r2SCAN+U predicts that monoclinic SrCr₂F₆ in C2/m, monoclinic has a net magnetisation of 0.00 μB per formula unit. PBE+U gives monoclinic MnPS₃ in C2/m, monoclinic (remark: in its own antiferromagnetic order) a total spin moment of 0.00 μB/formula unit. DFT (r2SCAN) gives monoclinic Sm₆Cu₁₆Al₇ in Cm, monoclinic (remark: 4f moments left out) a total magnetic moment of 0.00 μB/formula unit. DFT (r2SCAN) gives cubic GeSi₂N₄ in Fd3̄m, cubic a magnetic moment per formula unit of 0.00 μB. r2SCAN+U predicts that rhombohedral Sr₂Ni₃F₁₂ in R3̄, rhombohedral (remark: the magnetic order is undecided) has a net moment per formula unit of 4.00 μB. r2SCAN+U gives tetragonal CrGe₂O₆ in I4₁md, tetragonal (remark: the magnetic order is undecided) a net magnetic moment of 2.00 μB per formula unit. r2SCAN+U gives monoclinic PtAu₂CrO₆ in P2, monoclinic a net magnetisation of 2.21 μB per formula unit. hybrid DFT (HSE06) predicts that L12 Fe₃Ga has a net magnetisation per formula unit of 7.94 μ_B. DFT (r2SCAN) predicts that monoclinic Ag₂GeTeS₂ in Cc, monoclinic has a magnetic moment of 0.00 μB per formula unit. DFT (r2SCAN) predicts that monoclinic SrAgNbO₄ in C2/c, monoclinic has a magnetic moment per formula unit of 0.00 μB. PBEsol+U+SOC gives Mg2GdNi9 in R-3m (remark: doubtful: the run may have ended in a false, metastable or unconverged electronic or spin state) a magnetic moment of 8.77 μB per formula unit. r2SCAN+rVV10 gives beta-MnS a net magnetisation of 0.00 μB per formula unit.